Computed values

* Cs2CuAuCl6 (space group I4/mmm): r2SCAN+rVV10 ΔE_hull 0.0 meV atom⁻¹, cohesive energy of the solid 3.15 eV/atom, ρ_calc 4.55 g/cm^3, E_form (SOC) -1.411 eV/atom